Simulation summary

anhydrite (CaSO4) [Cmcm], neutral O vacancy (site 1 of 2), 48-atom cell; r2SCAN meta-GGA; average outward movement of the atoms coordinating the defect site -0.160 Å; largest displacement of a host atom 0.168 Å
SnGeO2 [P4/nmm], neutral Sn vacancy, 32-atom cell; rVV10; average outward movement of the atoms coordinating the defect site 0.186 Å; largest displacement of a host atom 0.186 Å
rhombohedral ScInO3 [R32], neutral vacant Sc site, 40 atoms per supercell; DFT (PBEsol); average outward movement of the atoms coordinating the defect site 0.204 Å; largest displacement of a host atom 0.275 Å
monoclinic SiGe [Cm], neutral vacant Si site (site 2 of 6), 36 atoms per supercell; DFT (PBEsol); average outward movement of the atoms coordinating the defect site -0.291 Å; largest displacement of a host atom 0.332 Å
trigonal MoCrC2 [P-3m1], neutral vacant Mo site, 36 atoms per supercell; DFT (PBEsol); average outward movement of the atoms coordinating the defect site 0.038 Å; largest displacement of a host atom 0.069 Å
cubic AuAgZn2 [Fm-3m], neutral vacant Zn site, 32 atoms per supercell; DFT (PBEsol); average outward movement of the atoms coordinating the defect site -0.084 Å; largest displacement of a host atom 0.172 Å
tetragonal ZrO2 [P4_2/nmc], neutral vacant Zr site, 24 atoms per supercell; r2SCAN meta-GGA; average outward movement of the atoms coordinating the defect site 0.021 Å; largest displacement of a host atom 0.291 Å
trigonal TaNbN2 [P31m], neutral vacant Nb site (6-fold site), 36 atoms per supercell; DFT (PBE); average outward movement of the atoms coordinating the defect site 0.062 Å; largest displacement of a host atom 0.109 Å
CdSn2Te3 [P-3m1], neutral Sn-on-Cd antisite, 24-atom cell; r2SCAN meta-GGA; average outward movement of the atoms coordinating the defect site 0.062 Å; largest displacement of a host atom 0.064 Å
tetragonal ScAlN2 [P4/mmm], neutral vacant N site (next to 4 Al and 2 Sc), 32 atoms per supercell; r2SCAN meta-GGA; average outward movement of the atoms coordinating the defect site 0.070 Å; largest displacement of a host atom 0.241 Å
rhombohedral Sn3Ge3N8 [R3], neutral vacant N site (next to 2 Ge and 1 Sn), 28 atoms per supercell; DFT (PBE); average outward movement of the atoms coordinating the defect site -0.064 Å; largest displacement of a host atom 0.345 Å
orthorhombic BPS4 [I222], neutral vacant B site, 36-atom supercell at +2.4% (001) epitaxial strain; rev-vdW-DF2; average outward movement of the atoms coordinating the defect site 0.188 Å; largest displacement of a host atom 0.227 Å
trigonal MgZn2Se3 [P3m1], neutral Zn-on-Mg antisite defect, 24 atoms per supercell; r2SCAN meta-GGA; average outward movement of the atoms coordinating the defect site -0.073 Å; largest displacement of a host atom 0.094 Å
rhombohedral Zr4WC5 [R-3m], neutral vacant C site (site 1 of 3), 30 atoms per supercell; DFT (PBE); average outward movement of the atoms coordinating the defect site 0.098 Å; largest displacement of a host atom 0.108 Å
orthorhombic ZrTiO4 [Pnc2], neutral Zr-on-Ti antisite defect, 24 atoms per supercell; DFT (PBEsol); average outward movement of the atoms coordinating the defect site 0.129 Å; largest displacement of a host atom 0.166 Å
trigonal Ge2Si [P3m1], neutral vacant Si site (site 2 of 4), 36 atoms per supercell; DFT (PBE); average outward movement of the atoms coordinating the defect site -0.273 Å; largest displacement of a host atom 0.450 Å
1T-TiSe2, neutral vacant Ti site, 27 atoms per supercell; PBE+D3(BJ); average outward movement of the atoms coordinating the defect site -0.066 Å; largest displacement of a host atom 0.091 Å
monoclinic TaNbO5 [P2_1/m], neutral vacant Ta site, 28 atoms per supercell; DFT (PBE); average outward movement of the atoms coordinating the defect site 0.213 Å; largest displacement of a host atom 0.876 Å
hexagonal LiAg3 [P6_3/mmc], neutral vacant Ag site, 24 atoms per supercell; DFT (PBEsol); average outward movement of the atoms coordinating the defect site -0.026 Å; largest displacement of a host atom 0.057 Å
trigonal Al4SeS3 [P3m1], neutral vacant S site (site 1 of 3), 32 atoms per supercell; PBE+D3(BJ); average outward movement of the atoms coordinating the defect site -0.203 Å; largest displacement of a host atom 0.206 Å
AuAg3Cu8Sn4 [Cm], neutral Ag-on-Cu antisite (site 6 of 6), 32-atom cell; r2SCAN meta-GGA; average outward movement of the atoms coordinating the defect site 0.047 Å; largest displacement of a host atom 0.140 Å
pyrite-type NiAs2, neutral vacant Ni site, 24 atoms per supercell; DFT (PBE); average outward movement of the atoms coordinating the defect site -0.031 Å; largest displacement of a host atom 0.075 Å
tetragonal Hf2ZrTiO8 [I-42m], neutral vacant O site (3-fold site), 24 atoms per supercell; DFT (PBE); average outward movement of the atoms coordinating the defect site -0.028 Å; largest displacement of a host atom 0.195 Å
trigonal SnPtSSe3 [P3m1], neutral vacant S site, 24 atoms per supercell; PBE+D3(BJ); average outward movement of the atoms coordinating the defect site -0.009 Å; largest displacement of a host atom 0.715 Å